* Pt2TeSe3 [No. 12], negative charge carriers (e⁻): r2SCAN+SOC (remark: The undoped crystal's own electrons and holes change the coefficient by 10 μV/K or more up to 10¹⁹ per cm³ at 300 K, up to 10²⁰ at 600 K and up to 10²⁰ at 900 K, and the second set's often at heavier doping and lower temperature too. Those values hang on the gap, and on giving electrons and holes the same relaxation time. r2SCAN usually makes a gap too narrow. HSE06 gives these bands a gap of 0.30 eV) maximum PF/τ at 300 K 14 ×10¹⁰ W/(m K² s), maximum PF/τ at 600 K 41 ×10¹⁰ W/(m K² s), maximum PF/τ at 900 K 61 ×10¹⁰ W/(m K² s)
* Na3Bi [Fm-3m], holes: HSE06+SOC maximum PF/τ at 300 K 6.0 ×10¹⁰ W/(m K² s), maximum PF/τ at 600 K 22 ×10¹⁰ W/(m K² s), maximum PF/τ at 900 K 42 ×10¹⁰ W/(m K² s)
* YNbPt2Sn2 [No. 31], holes in the valence band: r2SCAN+SOC (remark: The undoped crystal's own electrons and holes change the coefficient by 10 μV/K or more up to 10¹⁸ per cm³ at 600 K and up to 10¹⁹ at 900 K, and the second set's often at heavier doping and lower temperature too. Those values, of which some even have their sign reversed, hang on the gap, and on giving electrons and holes the same relaxation time. HSE06 gives these bands a gap of 0.93 eV) maximum PF/τ at 300 K 6.4 ×10¹⁰ W/(m K² s), maximum PF/τ at 600 K 12 ×10¹⁰ W/(m K² s), maximum PF/τ at 900 K 19 ×10¹⁰ W/(m K² s)
* Ca5Te4Se [No. 71], negative charge carriers (e⁻): r2SCAN+SOC maximum PF/τ at 300 K 9.6 ×10¹⁰ W/(m K² s), maximum PF/τ at 600 K 27 ×10¹⁰ W/(m K² s), maximum PF/τ at 900 K 49 ×10¹⁰ W/(m K² s)
* CrGa4 [No. 229], negative charge carriers (e⁻): HSE06+SOC maximum PF/τ at 300 K 4.4 ×10¹⁰ W/(m K² s), maximum PF/τ at 600 K 12 ×10¹⁰ W/(m K² s), maximum PF/τ at 900 K 23 ×10¹⁰ W/(m K² s)
* Mg4Te3Se [No. 160], negative charge carriers (e⁻): HSE06+SOC peak relaxation-time-normalized power factor at 900 K with S at least 100 μV K⁻¹ in absolute value 8.9 ×10¹⁰ W/(m K² s)
* AgBiSeS [No. 186], negative charge carriers (e⁻): HSE06+SOC maximum PF/τ at 300 K 3.5 ×10¹⁰ W/(m K² s), maximum PF/τ at 600 K 10 ×10¹⁰ W/(m K² s), maximum PF/τ at 900 K 17 ×10¹⁰ W/(m K² s)
* CsAu3S2 [No. 164], negative charge carriers (e⁻): HSE06+SOC peak relaxation-time-normalized power factor at 300 K with S at least 100 μV K⁻¹ in absolute value 12 ×10¹⁰ W/(m K² s)
* TaSbO4 [No. 52], negative charge carriers (e⁻): HSE06+SOC maximum PF/τ at 300 K 15 ×10¹⁰ W/(m K² s), maximum PF/τ at 600 K 35 ×10¹⁰ W/(m K² s), maximum PF/τ at 900 K 48 ×10¹⁰ W/(m K² s)
* NdBi2O4I [No. 123], negative charge carriers (e⁻): r2SCAN+SOC maximum PF/τ at 300 K 2.4 ×10¹⁰ W/(m K² s), maximum PF/τ at 600 K 6.1 ×10¹⁰ W/(m K² s), maximum PF/τ at 900 K 9.8 ×10¹⁰ W/(m K² s)
* RhSb2 [No. 14], negative charge carriers (e⁻): HSE06+SOC peak relaxation-time-normalized power factor at 300 K with S at least 100 μV K⁻¹ in absolute value 20 ×10¹⁰ W/(m K² s)
* CaZrGeO5 [P-1], holes: r2SCAN+SOC maximum PF/τ at 300 K 30 ×10¹⁰ W/(m K² s), maximum PF/τ at 600 K 34 ×10¹⁰ W/(m K² s), maximum PF/τ at 900 K 33 ×10¹⁰ W/(m K² s)
* HfSi2O6 [C2/c], holes: r2SCAN+SOC maximum PF/τ at 300 K 12 ×10¹⁰ W/(m K² s), maximum PF/τ at 600 K 21 ×10¹⁰ W/(m K² s), maximum PF/τ at 900 K 24 ×10¹⁰ W/(m K² s)
* SrCaGaGeN [No. 11], negative charge carriers (e⁻): r2SCAN+SOC (remark: The undoped crystal's own electrons and holes change the coefficient by 10 μV/K or more up to 10¹⁸ per cm³ at 300 K, up to 10²⁰ at 600 K and up to 10²⁰ at 900 K, and the second set's often at heavier doping and lower temperature too. Those values, of which some even have their sign reversed, hang on the gap, and on giving electrons and holes the same relaxation time. r2SCAN usually makes a gap too narrow. HSE06 gives these bands a gap of 0.49 eV) maximum PF/τ at 300 K 13 ×10¹⁰ W/(m K² s), maximum PF/τ at 600 K 28 ×10¹⁰ W/(m K² s), maximum PF/τ at 900 K 40 ×10¹⁰ W/(m K² s)
* Ag2Cu2TiS4 [No. 121], holes in the valence band: HSE06+SOC maximum PF/τ at 300 K 14 ×10¹⁰ W/(m K² s), maximum PF/τ at 600 K 30 ×10¹⁰ W/(m K² s), maximum PF/τ at 900 K 39 ×10¹⁰ W/(m K² s)
* HgCdTeSe [No. 160], negative charge carriers (e⁻): HSE06+SOC maximum PF/τ at 300 K 0.67 ×10¹⁰ W/(m K² s), maximum PF/τ at 600 K 2.1 ×10¹⁰ W/(m K² s), maximum PF/τ at 900 K 4.3 ×10¹⁰ W/(m K² s)